{"formula": "TiMoReS6", "sg": "Cm", "xc": "r2SCAN+rVV10", "conventional cell volume (18 atoms) [Å³]": 325.3, "volume per atom [Å³]": 18.07}
{"formula": "TiGe3O8", "sg": "No. 12", "xc": "rigid-ion Morse (force field)", "volume of the conventional unit cell (24 atoms) [Å³]": 231.8}
{"formula": "Fe4Si5Ge3", "sg": "No. 5", "xc": "optPBE-vdW", "volume of the unit cell [Å³]": 380.3, "number of formula units Z": 2}
{"formula": "wurtzite-derived ZnSiN2", "xc": "vdW-DF2", "unit cell volume (Z = 4) [Å³]": 176.5, "volume per atom [Å³]": 11.03}
{"formula": "AgCu", "sg": "Amm2", "xc": "PBEsol", "cell volume V [Å³]": 193.3, "number of formula units Z": 6}
{"formula": "Hg2GeSe4", "sg": "No. 82", "xc": "r2SCAN+rVV10", "cell volume V (Z = 2) [Å³]": 370.0}
{"formula": "Hf2Mo2CN3", "sg": "No. 123", "xc": "PBEsol", "unit cell volume [Å³]": 85.96, "number of formula units Z": 1}
{"formula": "Ca2AlO3Cl", "sg": "No. 129", "xc": "r2SCAN+rVV10", "unit cell volume (Z = 2) [Å³]": 188.3, "volume per atom [Å³]": 13.45}
{"formula": "Dy5Ru19P12", "sg": "No. 189", "xc": "r2SCAN", "unit cell volume (Z = 1) [Å³]": 530.6, "volume per atom [Å³]": 14.74}
{"formula": "antiperovskite Cr3GaN", "xc": "r2SCAN", "volume of the conventional unit cell [Å³]": 55.01, "number of atoms in the cell": 5}
{"formula": "KBaBiO4", "sg": "No. 129", "xc": "r2SCAN", "unit cell volume [Å³]": 243.6, "number of atoms in the cell": 14, "volume per atom [Å³]": 17.40}
{"formula": "Sr2Rh3Ir2B4", "sg": "No. 70", "xc": "r2SCAN", "unit cell volume (Z = 8) [Å³]": 1257, "volume per atom [Å³]": 14.28}